Calculated properties

Q: What does r2SCAN+U+rVV10 give for Ni(NO3)2 (space group Pa-3)?
A: The volume of the unit cell (Z = 4) is 398.2 Å³.

Q: What does GGA-PBEsol give for CuAuSc2 (space group Fm-3m, #225)?
A: The volume of the unit cell (Z = 4) is 284.9 Å³.

Q: What does r²SCAN give for RhYLa2O6 (space group P2_1/c, #14)?
A: The volume of the unit cell is 275.4 Å³ and the number of atoms in the cell is 20.

Q: What does r²SCAN give for BaFe3InO7 (space group P312)?
A: The volume of the unit cell (Z = 1) is 167.9 Å³ and the volume per atom is 13.99 Å³.

Q: What does GGA-PBE give for InN?
A: The volume of the unit cell (4 atoms) is 64.34 Å³.

Task: estimate the r²SCAN result for PtW8Ta (space group P4/nmm, #129).
Answer: volume of the unit cell 321.2 Å³, number of atoms in the cell 20 and volume per atom 16.06 Å³

Task: estimate the r2SCAN+D4 result for YCuS2 (space group Pnma).
Answer: volume of the unit cell 327.8 Å³, number of atoms in the cell 16 and volume per atom 20.49 Å³

Q: What does MACE-MPA-0 (machine-learned potential) give for YOs2GeAs (space group I4mm)?
A: The volume of the unit cell is 179.2 Å³ and the number of formula units Z is 2.

Q: What does r²SCAN give for Sc3BO6 (space group Pnma)?
A: The volume of the unit cell (Z = 4) is 433.6 Å³.

Q: What does SCAN give for GaCuY2 (space group Fm-3m, #225)?
A: The volume of the unit cell (Z = 4) is 349.0 Å³ and the volume per atom is 21.81 Å³.

Task: estimate the GGA-PBE result for AlTc2Si2 (space group I4/mmm, #139).
Answer: volume of the unit cell (Z = 2) 134.5 Å³ and volume per atom 13.45 Å³

Q: What does r2SCAN+rVV10 give for Cu2TlGeTe4 (space group I-42m, #121)?
A: The volume of the unit cell is 475.5 Å³ and the number of formula units Z is 2.

Task: estimate the LDA result for Sn2MgI6 (space group P-31m, #162).
Answer: volume of the unit cell 327.7 Å³, number of formula units Z 1 and volume per atom 36.41 Å³

Task: estimate the GGA-PBE result for Mg2SSe (space group P-4m2, #115).
Answer: volume of the unit cell 199.2 Å³ and number of formula units Z 2

Task: estimate the r²SCAN result for AgV2F7 (space group P-1).
Answer: volume of the unit cell (20 atoms) 294.6 Å³

Q: What does r²SCAN give for CrLaO3 (space group R-3c, #167)?
A: The volume of the unit cell (hexagonal axes, 30 atoms) is 351.3 Å³ and the volume per atom is 11.71 Å³.

Task: estimate the MACE-MPA-0+D3(BJ) (machine-learned potential) result for Ga4TeSe3 (space group Cm, #8).
Answer: volume of the unit cell 823.0 Å³ and number of atoms in the cell 32

Task: estimate the MS2 result for AlGaB2N4 (space group Amm2).
Answer: volume of the unit cell 133.1 Å³, number of formula units Z 2 and volume per atom 8.319 Å³

Q: What does LDA give for PbGa2BaO6 (space group R-3, #148)?
A: The volume of the unit cell (hexagonal axes, 30 atoms) is 454.5 Å³ and the volume per atom is 15.15 Å³.

Task: estimate the Stillinger-Weber (force field) result for Hg4Te3Se (space group P-43m).
Answer: volume of the unit cell 258.0 Å³ and number of formula units Z 1

Q: What does r²SCAN give for FeMg2H6 (space group Fm-3m, #225)?
A: The volume of the unit cell (Z = 4) is 255.2 Å³.

Task: estimate the MACE-MPA-0 (machine-learned potential) result for Hf2GeSiO8 (space group Cmmm, #65).
Answer: volume of the unit cell 256.1 Å³, number of formula units Z 2 and volume per atom 10.67 Å³

Q: What does rev-vdW-DF2 give for VSi3C4 (space group P3m1, #156)?
A: The volume of the unit cell (8 atoms) is 85.77 Å³.

Task: estimate the r2SCAN+rVV10 result for Ag4Sr3I (space group R-3m, #166).
Answer: volume of the unit cell (hexagonal axes, 24 atoms) 724.8 Å³ and volume per atom 30.20 Å³

Q: What does HISS give for BiInSb2Te6 (space group Imm2)?
A: The volume of the unit cell (20 atoms) is 634.8 Å³.

Q: What does r²SCAN give for GaAu6Cr (space group Fmmm, #69)?
A: The volume of the unit cell (32 atoms) is 544.3 Å³ and the volume per atom is 17.01 Å³.

Q: What does r2SCAN+rVV10 give for K3Bi2 (space group C2/c)?
A: The volume of the unit cell is 808.8 Å³ and the number of formula units Z is 4.

Task: estimate the r²SCAN result for Y5Ru3 (space group P63/mcm).
Answer: volume of the unit cell 370.6 Å³ and number of atoms in the cell 16

Q: What does r²SCAN give for Ga6IrNi5 (space group C2/m, #12)?
A: The volume of the unit cell (Z = 2) is 295.7 Å³.

Q: What does GGA-PBEsol give for SnGeO4 (space group Cmmm, #65)?
A: The volume of the unit cell (12 atoms) is 129.5 Å³.

Task: estimate the rVV10 result for Bi4Se4I3Cl (space group Cm, #8).
Answer: volume of the unit cell 826.0 Å³ and number of formula units Z 2

Q: What does r2SCAN+SOC give for AuGeAs2 (space group C2/m)?
A: The volume of the unit cell (8 atoms) is 160.8 Å³.